First-principles data

| Compound | Space group | Theory | Result |
|---|---|---|---|
| orthorhombic KCuMnS2 | #67 | r²SCAN | electron effective mass for density of states calculations 1.9 m0; effective DOS N_c (T = 300 K) 6.4e+19 cm^-3; energy offset of the next same-spin conduction band 0.00 eV; effective mass of holes 1.7 m0; hole DOS mass m_dh 1.5 m0; valence band effective density of states N_v at 300 K 4.8e+19 cm^-3 |
| orthorhombic Ba(BF4)F | #31 | r²SCAN | electron effective mass for density of states calculations 0.60 m0; effective DOS N_c (T = 300 K) 1.2e+19 cm^-3; splitting between the lowest and second-lowest conduction bands 0.53 eV; effective mass of holes 18 m0; hole DOS mass m_dh 27 m0; valence band effective density of states N_v at 300 K 3.4e+21 cm^-3 |
| cubic NaSr2TcH6 | #225 | r²SCAN | electron effective mass for density of states calculations 2.0 m0; effective DOS N_c (T = 300 K) 6.8e+19 cm^-3; splitting between the lowest and second-lowest conduction bands 0.83 eV; effective mass of holes 11 m0; hole DOS mass m_dh 34 m0; valence band effective density of states N_v at 300 K 4.9e+21 cm^-3 |
| monoclinic Ag2In2SiS6 | #9 | r²SCAN | electron effective mass for density of states calculations 0.25 m0; effective DOS N_c (T = 300 K) 3.1e+18 cm^-3; splitting between the lowest and second-lowest conduction bands 0.90 eV; effective mass of holes 1.5 m0; hole DOS mass m_dh 1.4 m0; valence band effective density of states N_v at 300 K 4.1e+19 cm^-3 |